Simulation summary

| formula | symmetry | functional | predicted Ce³⁺ 5d level position below the host CBM [eV] |
|---|---|---|---|
| Hf₄Al₄Mg₃Y₄CaO₂₄ | No. 82 | r2SCAN+U, at the ground state's structure | 0.80 |